Zr3Ni2AuZn3 (P-62m) by DFT (r2SCAN) -> modulus of elasticity in shear 59.4 GPa, Young's modulus E 156 GPa, negative ratio of transverse to axial strain 0.32, crystal density 8.85 g cm⁻³, hydrostatic bulk modulus 142 GPa, universal anisotropic index 0.44
Ga-Al compound Ga3Al (Imm2, orthorhombic) by DFT (r2SCAN) -> Ga 4s partial density of states at the Fermi level per eV per Ga atom 0.11, Ga 4p partial density of states at the Fermi level per eV per Ga atom 0.26, Al 3p partial density of states at the Fermi level per eV per Al atom 0.24
Ag-Zn-Sn compound Ag2Zn2Sn (P4/mbm, tetragonal) by DFT (PBEsol) -> volume 17.7 Å³/atom
Co2P2O7 (P-1, triclinic) by r2SCAN+U -> electron effective mass for density of states calculations 16 m0, 300 K effective density of conduction-band states NC 1.6e+21 cm^-3, gap to the next-higher conduction band in the same spin channel 0.00 eV, hole effective mass 7.8 m0, valence band DOS mass 10 m0, effective density of states in the valence band at 300 K 8.1e+20 cm^-3
LiAgB2S4 (I-4), +2.25% shear strain between [110] and [001] by PET-MAD-S 1.6+D3(BJ) (machine-learned potential) -> energy relative to the unstrained structure 1.115 meV per atom, σ_shear 1.031 GPa
CsAg2PS4 (I222, orthorhombic) by r2SCAN+rVV10 -> mean Bader charge on cesium atoms 0.80 e, mean Bader charge on silver atoms 0.41 e, mean Bader charge on phosphorus atoms 1.50 e, mean Bader charge on sulfur atoms -0.78 e
InSbSe2 (R3m, rhombohedral) by r2SCAN+rVV10 -> directionally averaged hole effective mass (harmonic mean) 0.172 m0
SrCa5Po6 (C2/m, monoclinic) by r2SCAN+rVV10 -> formation energy relative to the convex hull 5 meV per atom, atomization energy per atom 3.96 eV atom⁻¹, crystal density 6.07 g cm⁻³, formation energy with SOC -1.537 eV atom⁻¹
Pd-Fe-Ni compound PdFe4Ni2 (P-1, triclinic) by r2SCAN+rVV10 -> magnetic moment 1.92 μ_B/atom
BaTeO3 (P21/m, monoclinic) by DFT (r2SCAN) -> effective mass mn* for electrons 2° away from the a axis 1.4 m0, effective mass of electrons along the crystallographic b axis 1.8 m0, electron effective mass at 2° from c* 11 m0
Sr4AgAuN (Cmcm) by DFT (r2SCAN) -> interband ε2 at 0.5 eV 20, interband ε2 at 0.75 eV 14, interband ε2 at 1 eV 23, interband ε2 at 1.25 eV 22, interband ε2 at 1.5 eV 7.8, interband ε2 at 2 eV 6.0
Y2AuO4 (I4/mmm) by DFT (r2SCAN) -> real part of the relative permittivity at 633 nm 0.89, imaginary part of the relative permittivity at 633 nm 0.24